Simulation summary

According to r2SCAN+rVV10, rhombohedral Ac2Ni2Se (No. 166) has a plasma frequency of 2.89 eV, a rms Fermi velocity of 3.00 ×10⁵ m/s, a resistivity times mean free path of 21.2 ×10⁻¹⁶ Ω m², a lowest plasma frequency of 2.79 eV, a highest plasma frequency of 2.93 eV and a resistivity times mean free path along best axis of 19.8 ×10⁻¹⁶ Ω m².

According to BLYP, CdI2-type cobalt(II) iodide (remark: it relaxed far from the starting structure) has a formation energy of -0.04 eV per atom. In the lab, it shows a formation enthalpy of -88.7 kJ/mol (298 K).